First-principles data

crystal	symmetry	method	V/N [Å3/atom]
CdRh5	P4/mmm, #123	SOGGA	14.2
FeCu2GeTe4	I-42m, #121	r²SCAN+rVV10	26.5
ordered NaCdP0.5Sb0.5	R3m, #160	r²SCAN	24.7
Pt3Pd3La4Ca2	I4/mmm, #139	HISS	24.0